DFT results

compound & space group & method & result \\
\hline
tetragonal PdCs2Se8 & #142 & BEEF-vdW & conventional cell volume (Z = 8) 3264 Å³ \\
monoclinic PdNiO4 & #10 & r²SCAN+rVV10 & volume of the unit cell (6 atoms) 63.60 Å³ \\
monoclinic BiIn2YSeS3 & #6 & r²SCAN+rVV10 & unit cell volume (8 atoms) 213.0 Å³; volume per atom 26.62 Å³ \\
B20 RuGe & P213 & optB88-vdW & cell volume (8 atoms) 121.2 Å³ \\
orthorhombic TiMoHf2N2 & #38 & r²SCAN & volume of the conventional unit cell 164.6 Å³; number of atoms in the cell 12 \\
rhombohedral Pb4S2SeTe & #160 & PET-OMat-S (machine-learned potential) & volume of the conventional unit cell (hexagonal axes) 713.9 Å³; number of formula units Z 3 \\
HfP2 & Pnma & r²SCAN & unit cell volume (12 atoms) 196.8 Å³; volume per atom 16.40 Å³ \\
rhombohedral AgF2H & #166 & LDA & volume of the unit cell (hexagonal axes, 12 atoms) 159.1 Å³ \\
orthorhombic PtRuMoTi & #47 & r²SCAN+SOC & cell volume V (4 atoms) 59.42 Å³ \\
tetragonal SnBaTe2 & #123 & PET-OMAD-S (machine-learned potential) & unit cell volume (4 atoms) 148.1 Å³; volume per atom 37.03 Å³ \\
MoSi2-type Al2Os & - & r²SCAN0 & unit cell volume (Z = 2) 81.42 Å³ \\
orthorhombic Lu2BaO4 & #63 & HSEsol & unit-cell volume (28 atoms) 410.5 Å³ \\